DFT results

r²SCAN gives PrMo₂Si₂C in P4/mmm a unit cell volume of 97.02 Å³ and a number of formula units Z of 1.
r²SCAN gives CdSiP₂ in Pmc2₁ a unit cell volume (Z = 2) of 170.4 Å³.
GGA-PBE predicts that ScIr3B2 in P-62m has a unit cell volume of 240.3 Å³ and a number of atoms in the cell of 18.
CHGNet 0.3.0+D3(BJ) (machine-learned potential) gives Sr₂ZrTiO₆ in P4/mmm a unit cell volume of 132.8 Å³ and a number of formula units Z of 1.
r²SCAN gives Hf₅Si₃ in P6₃/mcm a unit cell volume of 293.4 Å³ and a number of atoms in the cell of 16.
r²SCAN predicts that Zr₃Sn₂C₂ in R-3m has a unit cell volume (hexagonal axes, 21 atoms) of 371.9 Å³.
HSE predicts that NbSTe in F-43m has a unit cell volume of 1182 Å³ and a number of formula units Z of 16.
r²SCAN predicts that Sr₇CaPt₂O₁₂ in R32 has a unit cell volume (hexagonal axes) of 962.9 Å³ and a number of formula units Z of 3.
GGA-PBE predicts that Sn₂Ge₃Se₃Te₂ in R3m has a unit cell volume (hexagonal axes) of 831.1 Å³, a number of formula units Z of 3 and a volume per atom of 27.70 Å³.
PET-OMat-S (machine-learned potential) predicts that TaNb₂Si₆ in C222 has a unit cell volume of 265.7 Å³ and a number of atoms in the cell of 18.
r2SCAN+D3(BJ) predicts that C₁₄H₁₄N₄Se₆ in P-1 has a unit cell volume (Z = 1) of 423.3 Å³.
r²SCAN predicts that HfZrSi₂ in Pmc2₁ has a unit cell volume of 138.3 Å³, a number of formula units Z of 2 and a volume per atom of 17.29 Å³.
GGA-PBEsol gives Zn2N in Pnnm a unit cell volume (6 atoms) of 71.95 Å³.
r2SCAN+rVV10 gives GaS2 in P-1 a unit cell volume (6 atoms) of 133.3 Å³.
r²SCAN gives RbCdIrBr₅Cl in P1 a unit cell volume of 305.0 Å³, a number of formula units Z of 1 and a volume per atom of 33.89 Å³.
r²SCAN gives CaAu2F8 in I422 a unit cell volume (22 atoms) of 331.8 Å³.
r²SCAN gives paramontroseite VO₂ a unit cell volume (12 atoms) of 126.6 Å³.
PET-MAD-S 1.6 (machine-learned potential) predicts that ZnPbP2 in I-42d has a unit cell volume (Z = 4) of 383.0 Å³ and a volume per atom of 23.94 Å³.
SOGGA predicts that Ba₂NiAl in R3m has a unit cell volume (hexagonal axes, 12 atoms) of 412.9 Å³ and a volume per atom of 34.41 Å³.
r²SCAN predicts that L12 Ag₃In has a unit cell volume (4 atoms) of 73.59 Å³.
vdW-DF3-opt1 gives Cu₇Si in Fm-3m a unit cell volume of 366.2 Å³ and a number of atoms in the cell of 32.
r²SCAN gives MgRhZn in I4mm a unit cell volume of 89.28 Å³ and a number of atoms in the cell of 6.
r²SCAN predicts that Ba₃Ni₃As₄ in C2/m has a unit cell volume of 987.2 Å³, a number of formula units Z of 4 and a volume per atom of 24.68 Å³.
EAM (force field) predicts that PtAu₅Cu₆ in Immm has a unit cell volume (Z = 2) of 338.4 Å³.
HSE06+D3(BJ) gives NbBTe in R-3m a unit cell volume (hexagonal axes, Z = 6) of 280.3 Å³.
MACE-MPA-0 (machine-learned potential) predicts that Ni3Ga in Pm-3m has a unit cell volume of 45.91 Å³, a number of formula units Z of 1 and a volume per atom of 11.48 Å³.
r²SCAN predicts that ordered Hf₀.₅Ti₀.₅O₂ in P-4m2 has a unit cell volume of 62.80 Å³ and a number of atoms in the cell of 6.
GGA-PBEsol predicts that rhombohedral KNbO₃ in R3m has a unit cell volume (hexagonal axes, 15 atoms) of 191.8 Å³.
r2SCAN+rVV10 predicts that Sr₄Te₃I₂ in C2/m has a unit cell volume (Z = 2) of 741.1 Å³.
r²SCAN gives Li₁₁Mg₂Ga₅Al₆O₂₄ in C2/m a unit cell volume of 811.2 Å³, a number of atoms in the cell of 96 and a volume per atom of 8.450 Å³.
PET-MAD-S 1.6 (machine-learned potential) gives AuInSn in I4mm a unit cell volume of 137.9 Å³ and a number of atoms in the cell of 6.
MACE-MPA-0 (machine-learned potential) predicts that Ge3S2Se in P-3m1 has a unit cell volume (6 atoms) of 126.4 Å³ and a volume per atom of 21.07 Å³.